Computed values

PBE gives trigonal Fe3Co4Ni2Si3 (iron cobalt nickel silicide) (P-3m1) a volume of the conventional unit cell of 133.8 Å³ and a number of atoms in the cell of 12.

r²SCAN predicts that orthorhombic Cu-Ga-Sn compound CuGaSn (Fmmm) has a volume of the conventional unit cell of 430.1 Å³, a number of formula units Z of 8 and a volume per atom of 17.92 Å³.

PET-OMAD-S+D3(BJ) (machine-learned potential) predicts that Ag3VSSe3 (R3m) has a volume of the conventional unit cell (hexagonal axes) of 601.2 Å³ and a number of formula units Z of 3.

r²SCAN+rVV10 gives Tm2MgSe4 (Fd-3m) a volume of the conventional unit cell (56 atoms) of 1504 Å³.

r²SCAN gives trigonal mercuric telluride (HgTe) (P3_221) a volume of the conventional unit cell of 196.6 Å³ and a number of formula units Z of 3.

r²SCAN predicts that orthorhombic La3Ni6P5 (lanthanum nickel phosphide) (Pmmn) has a volume of the conventional unit cell (Z = 2) of 446.9 Å³.

MACE-MPA-0 (machine-learned potential) predicts that PbSi9 (I-4m2) has a volume of the conventional unit cell of 443.4 Å³ and a number of formula units Z of 2.

r²SCAN gives orthorhombic ordered Sn0.75Si0.25O2 (Cmmm) a volume of the conventional unit cell of 262.8 Å³ and a number of atoms in the cell of 24.

PBE predicts that tetragonal WZrS4 (tungsten zirconium sulfide) (I-4) has a volume of the conventional unit cell (Z = 2) of 323.0 Å³.

SevenNet-l3i5 (machine-learned potential) predicts that Pb2HfTiO6 (Amm2) has a volume of the conventional unit cell of 278.8 Å³ and a number of formula units Z of 2.

r²SCAN+rVV10 gives GaSiTe (R-3m) a volume of the conventional unit cell (hexagonal axes, 18 atoms) of 479.0 Å³ and a volume per atom of 26.61 Å³.

r²SCAN+U gives monoclinic Y5W2O12 (yttrium tungsten oxide) (C2/m) a volume of the conventional unit cell of 503.5 Å³ and a number of atoms in the cell of 38.

r²SCAN+U predicts that triclinic Ba15Cu8CoO24 (barium copper cobalt oxide) (P1) has a volume of the conventional unit cell (48 atoms) of 809.8 Å³.

PBE predicts that trigonal NbSiC2 (P3m1) has a volume of the conventional unit cell (8 atoms) of 98.97 Å³.

PBEsol predicts that tetragonal In2ZnSiTe4 (I-42m) has a volume of the conventional unit cell of 449.4 Å³ and a number of atoms in the cell of 16.

PBE predicts that orthorhombic GaAl3PSb3 (Amm2) has a volume of the conventional unit cell of 441.0 Å³, a number of formula units Z of 2 and a volume per atom of 27.56 Å³.

r²SCAN predicts that monoclinic Na3Sc2InO6 (sodium scandium indium oxide) (C2/m) has a volume of the conventional unit cell of 285.4 Å³, a number of atoms in the cell of 24 and a volume per atom of 11.89 Å³.

PET-OMAD-S (machine-learned potential) gives LaSH (P-6m2) a volume of the conventional unit cell of 53.30 Å³ and a number of formula units Z of 1.

r²SCAN+U gives FeThF6 (I4/mmm) a volume of the conventional unit cell of 319.7 Å³ and a number of atoms in the cell of 16.

PBEsol gives tetragonal Cu-Ga-Al compound CuGaAl (P4/nmm) a volume of the conventional unit cell of 93.87 Å³ and a number of formula units Z of 2.

PET-OMat-S (machine-learned potential) gives hexagonal LuAgO2 (lutetium silver oxide) (P6_3/mmc) a volume of the conventional unit cell (Z = 2) of 125.7 Å³ and a volume per atom of 15.72 Å³.

r²SCAN+rVV10 predicts that rhombohedral rubidium dichloroiodide (RbICl2) (R-3m) has a volume of the conventional unit cell (hexagonal axes) of 384.6 Å³ and a number of atoms in the cell of 12.

r²SCAN predicts that cubic Fr2RbGaF6 (francium rubidium gallium fluoride) (Fm-3m) has a volume of the conventional unit cell of 789.2 Å³ and a number of atoms in the cell of 40.

PBE predicts that Al2PSb (P-4m2) has a volume of the conventional unit cell (4 atoms) of 100.6 Å³.